With r²SCAN+U+rVV10, we obtain for KMgCo2Cl8 in P-1 a total spin moment per formula unit of 0.00 μB.

With r2SCAN, we obtain for NbTi3O8 in C222 (remark: another spin order may be lower) a total spin moment per formula unit of 0.68 μB.